formula; space group; case; functional; remark; result
orthorhombic MgSiP2; Pna21, no. 33; hole transport; HSE06 with spin–orbit coupling; -; "highest power factor over relaxation time (300 K) 11 ×10¹⁰ W/(m K² s); highest power factor over relaxation time (600 K) 28 ×10¹⁰ W/(m K² s); highest power factor over relaxation time (900 K) 40 ×10¹⁰ W/(m K² s)"
Cu2ZnSnSeS3; P1; holes; r2SCAN with spin–orbit coupling; The undoped crystal's own electrons and holes change the coefficient by 10 μV/K or more up to 10¹⁹ per cm³ at 600 K and up to 10¹⁹ at 900 K, and the second set's often at heavier doping and lower temperature too. Those values, of which some even have their sign reversed, hang on the gap, and on giving electrons and holes the same relaxation time. r2SCAN usually makes a gap too narrow. HSE06 gives these bands a gap of 1.16 eV; highest power factor over relaxation time (with a coefficient of at least 100 microvolt per K, 300 K) 16 ×10¹⁰ W/(m K² s)
Ba3Tb2O5Cl2; I4/mmm; electrons; DFT-HSE06; -; "highest power factor over relaxation time (300 K) 3.6 ×10¹⁰ W/(m K² s); highest power factor over relaxation time (600 K) 9.1 ×10¹⁰ W/(m K² s); highest power factor over relaxation time (900 K) 17 ×10¹⁰ W/(m K² s)"
monoclinic Sn2Zr3S8; C2/m, no. 12; hole transport; HSE06 with spin–orbit coupling; -; "highest power factor over relaxation time (300 K) 7.9 ×10¹⁰ W/(m K² s); highest power factor over relaxation time (600 K) 22 ×10¹⁰ W/(m K² s); highest power factor over relaxation time (900 K) 35 ×10¹⁰ W/(m K² s)"